Computed values

monoclinic CaGe4O9 in No. 5 by DFT-r2SCAN (remark: signs depend on the cell's orientation) → SHG tensor component d22 0.44 pm/V, SHG tensor component d14 -0.37 pm/V, SHG tensor component d23 -0.32 pm/V, SHG tensor component d16 -0.16 pm/V